1. monoclinic BiBaO$_3$ [C2/m], hydrogen interstitial defect (H$_{i}$), in the growth that favours it most: r2SCAN with HSE06 band edges (remark: further charges may be stable) E$_{form}$ (E$_F$ at midgap) 0.62 eV
2. Ir$_7$Sc$_3$Si$_4$ [C2/m]: r2SCAN (remark: metallic, and in good metals electrons carry most of the heat) bulk-to-shear modulus ratio 2.24, v$_l$ 5.38 km/s, transverse elastic wave velocity v$_t$ 2.85 km/s, mean acoustic wave velocity 3.18 km/s, T$_{Debye}$ 382 K, minimum lattice thermal conductivity κ$_{min}$ 1.0 W/(m K)
3. interface between Hf$_2$Pd and 4H-SiC(000$\bar{1}$): r2SCAN with HSE06 band edges (remark: this method failed its lab check) n-SBH 0.67 eV, p-SBH 2.46 eV
4. AgMn$_2$Nb$_3$ [P4/mmm]: r2SCAN mean atomic volume 15.5 Å^3/atom
5. (210) Cd$_3$MgSe$_4$ surface [P$\bar{4}$3m], terminated by Cd (out of MgCd), with a half-occupied layer of Se, a half-occupied layer of Cd and 2 Se beneath, from the bulk band edges: r2SCAN+rVV10 CBM depth below vacuum 4.35 eV
6. BaMo2O2(P2O7)2 [P21/c], at 300 K: r2SCAN+U median v$_g$ of heat-carrying phonons 1.9 km/s
7. TlBe$_2$Hf$_2$ [Cmmm]: r2SCAN number of interstitial electrons per formula unit 1.58
8. (10$\bar{1}$0) BiSnAu$_4$La$_2$ surface [P$\bar{3}$m1], LaAu$_2$-terminated, with LaAu$_2$ beneath: r2SCAN WF 4.07 eV